First-principles data

With PBEsol+SOC, we obtain for CrAl (Cmcm) (remark: another spin order may be lower) a net moment per formula unit of 0.62 μB.
Calculations on Sc2Se (P63/mmc) with r²SCAN yield a total spin moment of 1.46 μB per formula unit.
With r²SCAN, we obtain for NaSr5GeSe5 (Pm) a magnetic moment per formula unit of 0.00 μB.
Calculations on CaBiO2Cl (R-3m) with r2SCAN+rVV10 yield a total magnetic moment per formula unit of 0.00 μ_B.
Calculations on MoTc2PH2 (P-6m2) with r²SCAN yield a net magnetic moment of 0.00 μB/formula unit.
Calculations on Rb2Mn7S8 (C222) with PBE yield a total magnetic moment per formula unit of 15.00 μB.
Calculations on Na4CoO3 (Cc) with r2SCAN+U yield a total magnetic moment per formula unit of 0.00 μB.
Calculations on ZrSi (F-43m) with r2SCAN+rVV10 yield a total magnetic moment of 0.00 μB per formula unit.
With r²SCAN, we obtain for CaInGe (P63/mmc) a total magnetic moment per formula unit of 0.00 μB.
Calculations on Ni2FeCo (I-4m2) with PBEsol (remark: another spin order may be lower) yield a total spin moment per formula unit of 5.40 μB.
With r²SCAN, we obtain for Pd4AuBi (C2/m) a magnetic moment per formula unit of 0.00 μB.
Calculations on ScInN (P42/m) with r²SCAN yield a total magnetic moment of 0.00 μB per formula unit.
Calculations on HfTa11C6 (P-3m1) with r²SCAN yield a magnetic moment of 0.00 μB per formula unit.
Calculations on BaTaReO3(PO4)2 (R3) with r²SCAN (remark: the magnetic order is undecided) yield a total magnetic moment of 2.00 μB/formula unit.
With PBE, we obtain for Mo3Fe3AlGe (Pm) (remark: another spin order may be lower) a magnetic moment of 6.09 μB per formula unit.
Calculations on Zr2CoSi2 (C2/m) with r²SCAN yield a total magnetic moment per formula unit of 0.00 μ_B.